Computed values

Within r2SCAN+U, CdCrF5 (space group C2/c) is found to have an electron effective mass at 2° from the c axis of 0.99 m0, an effective electron mass in the b direction of 3.4 m0 and a me* at 2° from the (100) plane normal of 3.5 m0. Within CHGNet 0.3.0 (machine-learned potential), VMn2Si (space group P4/mmm) (+3% biaxial strain in the (001) plane) is found to have a V/N of 12 A^3/atom. Ba3Sr4Ca4 (space group C2/m) was studied in r2SCAN, where its atomization energy per atom equals 1.93 eV atom⁻¹ and its crystallographic density Dx equals 2.65 g/cm³. Within r2SCAN+rVV10, Na3SmBr6 (space group R-3) (T = 300 K) is found to have a lattice thermal conductivity of 0.61 W/m-K, an isotopically pure lattice thermal conductivity of 0.61 W/m-K, a lattice thermal conductivity at a crystallite size of 100 nm of 0.53 W/m-K, a phonon thermal diffusivity of 0.47 mm²/s, an isochoric heat capacity per unit volume of 1.30 MJ/(m³ K) and a heat-capacity-weighted anharmonic linewidth-to-frequency ratio in percent of 7.8. K2PbHfTe4 (space group P2/m) (at 1 GPa) was studied in DD-PBE0, where its computed direct gap Eg,dir equals 0.924 eV. K2BeSe2 (space group Ibam) was studied in r2SCAN, where its clamped-ion permittivity ε∞ computed with the r2SCAN functional equals 3.77. CrNi2Pd (space group P4/mmm) was studied in MACE-MPA-0 (machine-learned potential), where its single-crystal elastic constant C44 equals 129.6 GPa, its isotropic Poisson ratio (VRH) equals 0.261, its longitudinal acoustic velocity (polycrystalline average) equals 5.757 km s⁻¹, its aggregate shear-wave velocity VS equals 3.273 km s⁻¹ and its Debye temperature from elastic constants equals 464.4 K. Within r2SCAN+rVV10, CsRbCa2Bi2 (space group P4mm) is found to have an energy separation ΔE to the next valence band of 0.00 eV.